Computed values

Ga2Pd4Sr3 (C2/m)
functional: DFT (r2SCAN)
46 component of the elastic stiffness tensor in Voigt notation: 6.4 GPa

Na3LiAg4Cl8 (R-3m)
functional: DFT (r2SCAN)
non-SOC r2SCAN band gap: 3.07 eV

In2Te2S (I41md)
functional: r²SCAN and r²SCAN+rVV10
maximum polar-mode LO frequency ωLO: 350 cm-1

cubic K2SnCl6(100)/tetragonal SnO2(100) heterojunction, lattice match 2
functional: r²SCAN+rVV10 with HSE06 band edges
barrier height for holes going from K2SnCl6 to SnO2: 0.749 eV
barrier height for electrons going from SnO2 to K2SnCl6: 1.59 eV

magnesium manganite (MgMn2O4) (Imma)
functional: r²SCAN+U
magnetization M: 0.0 Bohr magnetons per atom
measured: MgMn2O4 (phase not stated): saturation moment per atom 0.029 μB (4.2 K, approximate)

Ra2Cu2CmNbO8 (P4/mmm)
functional: r²SCAN+U
mean Ra Bader volume: 24.4 Å^3
mean Cu Bader volume: 10.4 Å^3
average Bader volume of Cm: 16.1 Å^3
mean Nb Bader volume: 8.7 Å^3
mean O Bader volume: 12.5 Å^3

Lu2Co3O7 (Pnnm)
functional: hybrid DFT (HSE06)
calculated band gap: 1.1 eV

ullmannite-type BiIrTe
functional: DFT-PBEsol
average volume per atom: 23 Å^3/atom

AlBiTeO6 (10-11) (P312)
functional: r²SCAN+rVV10
remark: may be polar
surface energy: 1.4 J m-2

Ba3SbBO3 (11-28) (P63/mmc)
functional: DFT (r2SCAN)
VBM depth below vacuum: 2.8 eV

NbTl3Se2S2 (Fmm2)
functional: r²SCAN+rVV10
hole effective mass along a: 0.33 mₑ
hole mass parallel to the c-axis: 0.75 mₑ
hole mass along the b-axis: 1.3 mₑ

strontium hexafluoroplumbate (SrPbF6) (R-3)
functional: DFT (r2SCAN)
remark: doubtful: two programs disagree under PBEsol
static relative permittivity: 13

MoTiGeC3 (P3m1), under biaxial strain of +0.8% in the (0001) plane
functional: hybrid DFT (HSE06)
energy relative to the unstrained structure: 2.094 meV per atom
average in-plane normal stress (+ tensile, − compressive): 3.337 GPa

Pd3Ba2P3 (Immm)
functional: DFT (r2SCAN)
unscreened free-electron (Drude) plasma energy: 3.15 eV
minimum principal-axis bare plasma energy ħω_p,min: 2.37 eV
lowest plasmon energy: 12.70 eV
solar absorptance of an opaque sample: 57 %
T_vis of a 10 nm film: 44 %
width of the hyperbolic frequency range: 0.00 eV

Bi3Ag25O18 (P-3)
functional: DFT (r2SCAN)
electron DOS mass mde: 0.96 mₑ
conduction band effective density of states Nc at 300 K: 2.4e+19 cm^-3
energy separation between the two lowest conduction bands: 1.48 eV
hole effective mass: 8.4 mₑ
density-of-states mass md* for holes: 7.6 mₑ
effective density of states for holes at T = 300 K: 5.2e+20 cm^-3

PtCr2WC (P4/mmm), under biaxial strain of +0.5% in the (001) plane
functional: hybrid DFT (HSE06)
mean density of states in a window of roughly ±0.4 eV centred on EF: 0.397 states/eV per atom
largest atomic spin magnetic moment: 2.393 μ_B
energy relative to the unstrained structure: 1.042 meV per atom
average in-plane normal stress (+ tensile, − compressive): 2.400 GPa

Sb16S3 (R-3m), 121Sb Mössbauer spectrum
functional: r²SCAN+rVV10
⟨δ⟩ relative to InSb: -3.28 mm/s

Mn3Nb5 (100) (P4/mmm), top layer a half-occupied layer of Nb2Mn2, then Nb3Mn
functional: DFT (r2SCAN)
vertical relaxation of surface niobium (negative towards the centre of the slab): -0.20 Å
vertical relaxation of surface manganese (negative towards the centre of the slab): -0.37 Å

Ra2NaO6Br (Fm-3m), -1.5% biaxial strain parallel to (001), zero out-of-plane strain
functional: DFT-PBEsol
lowest optical-branch frequency at the BZ center (negative for an imaginary mode): 94.73 cm-1

ordered Ga0.25Al0.75N (P-43m)
functional: DD-r²SCANH with spin-orbit coupling
lowest direct band-to-band transition energy minus band gap in DD-r2SCANH: 0.00 eV

RuCo3Ag (R3m)
functional: DFT-PBEsol
E_f: 0.3 eV per atom

ordered Cd0.5Zn0.5Se0.5Te0.5 (R3m), +1.6% biaxial strain parallel to (10-10), zero out-of-plane strain
functional: DFT (LDA)
energy relative to the unstrained structure: 5.239 meV per atom
average in-plane normal stress (+ tensile, − compressive): 1.845 GPa

CoFeSb4 (P2/m)
functional: DFT (r2SCAN)
plasma frequency ωp: 2.33 eV
rms band velocity at the Fermi level: 4.64 ×10⁵ m/s
interconnect figure of merit ρλ: 46.3 ×10⁻¹⁶ Ω m²
minimum unscreened plasma frequency: 1.21 eV
maximum plasma energy ħω_p: 3.56 eV
figure of merit ρλ along the optimal transport axis: 21.1 ×10⁻¹⁶ Ω m²

Rb2SeCl6 (Fm-3m)
functional: r²SCAN+rVV10
average QTAIM charge of Rb: 0.88 e
average QTAIM charge of Se: 1.27 e
average QTAIM charge of Cl: -0.51 e